Simulation summary

We ran r2SCAN+U on Ba2VO4 (P2_1/c, No. 14) and found that its volume of the conventional unit cell is 485.2 Å³, its number of atoms in the cell is 28 and its volume per atom is 17.33 Å³.
We ran SevenNet-l3i5 (machine-learned potential) on Sc3LiAl2 (P4/mmm, No. 123) and found that its volume of the unit cell (6 atoms) is 119.4 Å³.
We ran PBEsol on LaLuAl2O6 (P-3m1, No. 164) and found that its unit cell volume is 123.6 Å³, its number of atoms in the cell is 10 and its volume per atom is 12.36 Å³.
We ran r2SCAN+U on K2NiF4-type La2NiO4 and found that its unit cell volume is 189.0 Å³ and its number of formula units Z is 2.
We ran AM05 on ThGeSe (I4/mmm, No. 139) and found that its volume of the unit cell is 279.9 Å³ and its number of atoms in the cell is 12.
We ran SevenNet-l3i5 (machine-learned potential) on In2GaP3 (P3m1, No. 156) and found that its unit cell volume is 147.5 Å³, its number of atoms in the cell is 6 and its volume per atom is 24.58 Å³.
When BaSrZr2O6 (R3m, No. 160) is calculated with rigid-ion Morse (force field) (remark: doubtful), the unit cell volume (hexagonal axes) is 437.6 Å³ and the number of formula units Z is 3.
When CrFeAs (P-62m, No. 189) is calculated with PBE (remark: not the ground state), the volume of the conventional unit cell (Z = 3) is 116.6 Å³.